Simulation summary

Rb$_{6}$OBr$_{4}$ (No. 167), at a temperature of 300 K / r2SCAN+rVV10 / cubic force at classical thermal amplitudes (% of harmonic): 30 / four-phonon percentage of the total scattering rate of heat-carrying phonons: 14 / percentage contribution of tunneling to thermal conductivity: 37
rock-salt AlN, at a temperature of 300 K / DFT (r2SCAN) / cubic force at classical thermal amplitudes (% of harmonic): 10 / four-phonon percentage of the total scattering rate of heat-carrying phonons: 6 / percentage contribution of tunneling to thermal conductivity: 1
gallium chromium sulfide GaCrS$_{3}$ (No. 15), at a temperature of 600 K / DFT (r2SCAN) / cubic force at classical thermal amplitudes (% of harmonic): 23 / four-phonon percentage of the total scattering rate of heat-carrying phonons: 16 / percentage contribution of tunneling to thermal conductivity: 10
lutetium copper oxide LuCuO$_{3}$ (No. 62), at a temperature of 600 K / DFT (r2SCAN) / cubic force at classical thermal amplitudes (% of harmonic): 22 / four-phonon percentage of the total scattering rate of heat-carrying phonons: 10 / percentage contribution of tunneling to thermal conductivity: 12
Hg$_{2}$SiTe$_{4}$ (No. 82), at a temperature of 300 K / r2SCAN+rVV10 / cubic force at classical thermal amplitudes (% of harmonic): 22 / four-phonon percentage of the total scattering rate of heat-carrying phonons: 16 / percentage contribution of tunneling to thermal conductivity: 5
aluminum tin sulfide Al$_{4}$SnS$_{7}$ (No. 31), at a temperature of 300 K / DFT (r2SCAN) / cubic force at classical thermal amplitudes (% of harmonic): 17 / four-phonon percentage of the total scattering rate of heat-carrying phonons: 8 / percentage contribution of tunneling to thermal conductivity: 5
calcium vanadium oxide CaV$_{2}$O$_{6}$ (No. 15), at a temperature of 300 K / DFT (r2SCAN) / cubic force at classical thermal amplitudes (% of harmonic): 16
Zr2Ru3Sb2 (R3m), at 600 K / DFT (r2SCAN) / cubic force at classical thermal amplitudes (% of harmonic): 18 / four-phonon percentage of the total scattering rate of heat-carrying phonons: 10 / percentage contribution of tunneling to thermal conductivity: 3
Ga$_{2}$GeO$_{5}$ (No. 58), at a temperature of 300 K / DFT (r2SCAN) / cubic force at classical thermal amplitudes (% of harmonic): 14 / four-phonon percentage of the total scattering rate of heat-carrying phonons: 18 / percentage contribution of tunneling to thermal conductivity: 19
magnesium zinc manganese oxide Mg$_{6}$ZnMnO$_{8}$ (No. 123), at a temperature of 600 K / r2SCAN+U / cubic force at classical thermal amplitudes (% of harmonic): 20 / four-phonon percentage of the total scattering rate of heat-carrying phonons: 13
Sr$_{2}$B$_{2}$O$_{5}$ (No. 14), at a temperature of 300 K / DFT (r2SCAN) / cubic force at classical thermal amplitudes (% of harmonic): 14 / four-phonon percentage of the total scattering rate of heat-carrying phonons: 15 / percentage contribution of tunneling to thermal conductivity: 17
Cu3Nb2O8 (P-1), at 300 K / DFT (r2SCAN) / cubic force at classical thermal amplitudes (% of harmonic): 16 / four-phonon percentage of the total scattering rate of heat-carrying phonons: 7 / percentage contribution of tunneling to thermal conductivity: 6
calcium tin oxide Ca$_{2}$SnO$_{4}$ (No. 74), at a temperature of 600 K / DFT (r2SCAN) / cubic force at classical thermal amplitudes (% of harmonic): 24 / four-phonon percentage of the total scattering rate of heat-carrying phonons: 6 / percentage contribution of tunneling to thermal conductivity: 9
Ba2ScGaSe5 (Cmc21), at 600 K / r2SCAN+rVV10 / cubic force at classical thermal amplitudes (% of harmonic): 28 / four-phonon percentage of the total scattering rate of heat-carrying phonons: 13 / percentage contribution of tunneling to thermal conductivity: 18
Sc-Nb-Co-Bi compound ScNbCo$_{2}$Bi$_{2}$ (No. 31), at a temperature of 600 K / DFT (r2SCAN) / cubic force at classical thermal amplitudes (% of harmonic): 19 / four-phonon percentage of the total scattering rate of heat-carrying phonons: 8 / percentage contribution of tunneling to thermal conductivity: 4
wurtzite-derived Zn$_{2}$PN$_{3}$, at a temperature of 600 K / DFT (r2SCAN) / cubic force at classical thermal amplitudes (% of harmonic): 19 / four-phonon percentage of the total scattering rate of heat-carrying phonons: 10 / percentage contribution of tunneling to thermal conductivity: 3